Computed values

With PBEsol, we obtain for the neutral sulfur self-interstitial (S$_\text{i}$) in Y$_8$GeSe$_3$S$_3$ (space group No. 166) (relative to the pure elements, supercell of 30 atoms) a formation energy of -4.36 eV.
Calculations on neutral copper in an interstitial position (Cu$_\text{i}$) in Mg$_2$TiSiN$_4$ (space group No. 31) (relative to the pure elements, supercell of 32 atoms) with r2SCAN+rVV10 yield a formation energy of 4.83 eV.
With SevenNet-l3i5 (machine-learned potential), we obtain for a neutral vacant antimony site (Va$_\text{Sb}$) (6-fold site) in barium mercury antimonide Ba$_2$HgSb$_2$ (space group No. 36) (relative to the pure elements, supercell of 30 atoms) a formation energy of 1.04 eV.
Calculations on a neutral vacant oxygen site (Va$_\text{O}$) (site 2 of 2) in As$_2$OS$_2$ (space group No. 1) (relative to the pure elements, supercell of 30 atoms) with HSE06+D3(BJ) (remark: doubtful: it includes the strain energy of another functional's geometry) yield a formation energy of 2.69 eV.